First-principles data

HfSi (hafnium monosilicide) [Cmcm] | DFT-HSE06 (remark: doubtful: it includes the strain energy of another functional's geometry) | total-energy difference E − E_Pnma 8.91 meV per atom